Computed values

## cubic BaF₂ (barium fluoride) in #225, lattice fixed to that of PbF₂
RPBE results
remark: doubtful
hole effective mass mh* harmonically averaged over directions: 3.617 mₑ

## Ge7Si5 in C2
DFT (PBEsol) results
hole effective mass mh* harmonically averaged over directions: 0.129 mₑ

## B1 calcium sulfide, uniaxial strain ε = -2% along [001]
WC results
hole effective mass mh* harmonically averaged over directions: 0.468 mₑ

## Na4BrCl3 in Pm-3m
DFT (PBEsol) results
hole effective mass mh* harmonically averaged over directions: 1.145 mₑ
isotropic shear modulus μ (Hill approximation): 14.54 GPa
Hill-averaged Young's modulus: 36.62 GPa
maximum phonon frequency at Γ (simulation cell): 201.5 cm⁻¹
energy of mixing ΔE_mix (reference states: NaCl and NaBr, both in space group Fm-3m): 9.357 meV atom⁻¹
ν (Hill average): 0.259

## monoclinic HfZrGe₂O₈ in #12, uniaxial strain ε = +1% along [010]
DFT (PBE) results
hole effective mass mh* harmonically averaged over directions: 1.753 mₑ
strain energy per atom: 1.059 meV atom⁻¹
stress along the uniaxial loading direction (positive for tension): 3.130 GPa

## trigonal ScAlP₂ in #156
DFT (PBEsol) results
hole effective mass mh* harmonically averaged over directions: 2.238 mₑ
isotropic shear modulus μ (Hill approximation): 14.91 GPa
Hill-averaged Young's modulus: 41.88 GPa
single-crystal elastic constant C11: 101.6 GPa
single-crystal elastic constant C12: 55.38 GPa

## trigonal YInN₂ in #156
DFT (PBEsol) results
remark: doubtful
hole effective mass mh* harmonically averaged over directions: 1.687 mₑ

## tetragonal K₂PtBr₄ (potassium tetrabromoplatinate(II)) in #123, (001)-plane biaxial strain: +1%
DFT (PBEsol) results
remark: doubtful
hole effective mass mh* harmonically averaged over directions: 3.456 mₑ

## β-cristobalite silica in #122, uniaxial strain ε = +2% along [001]
WC results
hole effective mass mh* harmonically averaged over directions: 3.202 mₑ

## tetragonal AlGaN₂ in #115
DFT (PBEsol) results
hole effective mass mh* harmonically averaged over directions: 0.528 mₑ
isotropic shear modulus μ (Hill approximation): 111.4 GPa
Hill-averaged Young's modulus: 280.9 GPa
single-crystal elastic constant C11: 381.4 GPa
single-crystal elastic constant C12: 53.07 GPa

## cubic perovskite cesium calcium bromide
DFT (PBEsol) results
remark: doubtful
hole effective mass mh* harmonically averaged over directions: 1.275 mₑ

## orthorhombic In₂IBr in #38, (3+3) SL
DFT (PBEsol) results
hole effective mass mh* harmonically averaged over directions: 0.225 mₑ